Computed values

r²SCAN predicts that Sc₂Ni₂Ge (Immm) has a real part of the dielectric function at 633 nm of 1.3 and an imaginary part of the dielectric constant at a wavelength of 633 nm of 18.
r²SCAN+rVV10 gives monoclinic TaS3 (P21/m) a real part of the dielectric function at 633 nm of 12 and an imaginary part of the dielectric constant at a wavelength of 633 nm of 2.7.
r²SCAN gives HfNi₉Ge₂ (P4/mmm) a real part of the dielectric function at 633 nm of -11 and an imaginary part of the dielectric constant at a wavelength of 633 nm of 26.
r²SCAN predicts that Y₈P₃NSe₃ (R3̄m) has a real part of the dielectric function at 633 nm of 1.3 and an imaginary part of the dielectric constant at a wavelength of 633 nm of 5.3.